DFT results

compound & space group & theory & result \\
\hline
Co(BF4)2 & C2/c, monoclinic & r²SCAN+U+rVV10 & elastic modulus c46 -0.6 GPa \\
UFeGa5 & P4/mmm, tetragonal & DFT-r2SCAN & elastic modulus c11 181 GPa; elastic modulus c12 32.9 GPa; elastic modulus c13 60.9 GPa; elastic modulus c33 177 GPa; elastic modulus c44 71.6 GPa; elastic modulus c66 58.5 GPa \\
YBiFe2O6 & R3, rhombohedral & r²SCAN+U and HSE06 & elastic modulus c11 286 GPa; elastic modulus c12 147 GPa; elastic modulus c13 80.7 GPa; elastic modulus c33 170 GPa; elastic modulus c44 64.6 GPa; elastic modulus c14 7.9 GPa \\
BaSr2Pt9 & R-3m, rhombohedral & DFT-r2SCAN & elastic modulus c11 220 GPa; elastic modulus c12 103 GPa; elastic modulus c13 103 GPa; elastic modulus c33 255 GPa; elastic modulus c44 62.8 GPa; elastic modulus c14 13.2 GPa \\